Calculated properties

Sc2RuP (space group Amm2) was studied in DFT-r2SCAN, where its elastic constant (C44) equals 49.4 GPa, its elastic constant (C55) equals 62.9 GPa and its elastic constant (C66) equals 62.7 GPa.
Within DFT-PBEsol, CaYIr4 (space group F-43m) is found to have a bulk modulus of 202 GPa.
Ta2WRu (space group Fm-3m) was studied in DFT-r2SCAN, where its plasma frequency equals 3.80 eV, its rms Fermi velocity equals 6.40 ×10⁵ m/s and its resistivity times mean free path equals 23.1 ×10⁻¹⁶ Ω m².
Within r2SCAN+rVV10, Tl2ScGaCl6 (space group R-3) is found to have a formation energy of -1.65 eV/atom.
Within DFT-r2SCAN, Ba6Fe25S27 (space group P-4m2) is found to have an energy above hull of 34 meV/atom, a cohesive energy of 4.50 eV/atom and a density of 4.58 g/cm³.
Within DFT-r2SCAN, Y3Ge3Si2 (space group P-62m) is found to have a nearest neighbours (Ge–Si) of 2.47 Å and a nearest neighbours (Y–Si) of 3.02 Å.
Experimentally, AlTi4N3 (P63/mmc) has a band gap of 0 eV (a metal, no gap). Within DFT-HSE06, 413 MAX phase AlTi4N3 is found to have a theoretical band gap of 0.00 eV.
Within DFT-r2SCAN, CaZr2Zn6 (space group P6/mmm) is found to have a shear modulus of 57.5 GPa, a Young's modulus of 142 GPa, a Poisson ratio of 0.23, a density of 6.34 g/cm³, a hydrostatic bulk modulus of 87.3 GPa and a universal anisotropy index of 0.29.